Computed values

Li8CeO6 in R-3 by r2SCAN → elastic constant C11 157 GPa, elastic constant C12 48.4 GPa, elastic constant C13 46.4 GPa, elastic constant C33 160 GPa, elastic constant C44 55.3 GPa, elastic constant C14 -6.1 GPa
La₂Ni₄AgSn₃ in P-4m2 by r2SCAN → Bader partial charge averaged over La sites 1.56 e, Bader partial charge averaged over Ni sites -0.52 e, Bader partial charge averaged over Ag sites -0.39 e, Bader partial charge averaged over Sn sites -0.22 e
Na2PbUO6 in R3 by r2SCAN + spin-orbit coupling → valence-band spin splitting Δ_v 12 meV, linear-in-k valence-band spin-splitting parameter 0.16 eV Å, conduction band spin-splitting energy 7 meV, conduction-band spin-splitting constant α 0.08 eV Å
baddeleyite-type hafnium dioxide, Li-In pair (Liᵢ–In_Hf) by r2SCAN (remark: some electrons of In_Hf–Li_i(-2) may be the host's own) → (0/2-) thermodynamic transition level above the valence band edge 4.74 eV
InIBr₂ in Cm by LDA (remark: doubtful) → directionally averaged hole effective mass (harmonic mean) 1.585 m0
Cr₂Ni₅Ir in Pbam by r2SCAN → enthalpy of formation -0.03 eV per atom
Fm-3m Au(110) on P4mm PbTiO3(100) by r2SCAN+rVV10 with HSE06 band edges (remark: this method failed a lab check: a barrier's change between two metals on one substrate) → electron injection barrier 1.23 eV, hole injection barrier 1.63 eV
In₂SnTeO₈ in Cmmm by r2SCAN → average volume of indium atoms by Bader partitioning 11.3 Å³, average volume of tin atoms by Bader partitioning 10.5 Å³, average volume of tellurium atoms by Bader partitioning 8.7 Å³, average volume of oxygen atoms by Bader partitioning 13.4 Å³
MgHgCd2Se4 in I-42m, (001) surface, ending in half a plane of Cd over 2 Se, from the bulk band edges by HSE06 → surface electron affinity (EA) 4.41 eV
LaCeMo2O8 in I-4 by r2SCAN+U → effective hole mass parallel to the ab plane 23 m0
Er₂CoGa₈ in P4/mmm by r2SCAN → DOS at the Fermi level 0.32 per eV per atom
Sr₂BiPuO₆ in C2/m by r2SCAN+U → magnitude of C_Q(Bi) 41.3 MHz, position of the highest-frequency peak in the bismuth NQR spectrum 6.61 MHz
CaMn₂C₂ in Fddd by r2SCAN → elastic constant C44 50.5 GPa, elastic constant C55 80.2 GPa, elastic constant C66 67.6 GPa
Hf₅Fe₄Cu in P4/mmm by PBEsol → cell volume per atom 15.2 Å³/atom
YZnGe in P-6m2 by r2SCAN → Ge-site V_zz -1.57 ×10²¹ V/m², germanium electric field gradient (EFG) asymmetry parameter 0.00, magnitude of C_Q(Ge) 7.45 MHz, position of the highest-frequency peak in the germanium NQR spectrum 1.24 MHz
C₁₃H₁₁ClCuN₃ in Cmc2₁ by r2SCAN+rVV10 → Bader partial charge averaged over Cu sites 0.60 e, Bader partial charge averaged over C sites 0.12 e, Bader partial charge averaged over N sites -1.27 e, Bader partial charge averaged over H sites 0.20 e, Bader partial charge averaged over Cl sites -0.66 e
Rb2HgNpCl6 in R3 by r2SCAN+U → site-resolved magnetic moment (Np) 2.88 μB
Fr₂AgCuF₆ in I4/mmm by r2SCAN → Fr-site V_zz 0.57 ×10²¹ V/m², francium electric field gradient (EFG) asymmetry parameter 0.00, Ag-site V_zz -1.05 ×10²¹ V/m², silver electric field gradient (EFG) asymmetry parameter 0.00, Cu-site V_zz 0.23 ×10²¹ V/m², copper electric field gradient (EFG) asymmetry parameter 0.00
LaNiAu2 in Cmcm by r2SCAN → σ_abs/V for a small spherical nanoparticle in water at λ = 400–700 nm 19 μm²/μm³, σ_abs/V for a small spherical nanoparticle in water at λ = 700–1350 nm 6.1 μm²/μm³
C₁₃H₁₂HgN₈ in P-1 by r2SCAN+rVV10 shifted to the HSE06 gap → long-wavelength limit of the optical refractive index n_∞ 1.98, electronic contribution to the dielectric constant 3.94, refractive index at 589 nm 2.12, static electronic birefringence 0.654, Δn at 589 nm 0.814, Abbe number V_d 7.3
W₂Ti₃C₅ in R-3m by PET-OMat-S (machine-learned potential) → cell volume per atom 10.3 Å³/atom
GaN (100) [F-43m]/ZnSe₂ (100) [Pa-3] by r2SCAN+rVV10 with HSE06 band edges → barrier height for holes going from GaN to ZnSe₂ -2.59 eV, barrier height for electrons going from ZnSe₂ to GaN -1.24 eV
NiAu₂CuSn₄ in C2/m by r2SCAN → N(E) within ~0.2 eV of E_F 0.329 states/eV per atom
Ti₂B in R-3m by SOGGA → enthalpy of formation -0.27 eV per atom